DFT results

[DFT-HSE06] PtSn2S5Se, V_Sn[0] center (next to 5 S and 1 Se) in a sheet, 27-site supercell: height between the outermost atoms = 3.102 Å, mean outward shift of the defect site's first shell of neighbours = -0.304 Å, largest shift of a host atom = 2.108 Å
[DFT-r2SCAN] Ga3InSe4, V_Se[0] center (site 2 of 4) in a sheet, 32-site supercell: height between the outermost atoms = 5.265 Å, mean outward shift of the defect site's first shell of neighbours = -0.250 Å, largest shift of a host atom = 0.335 Å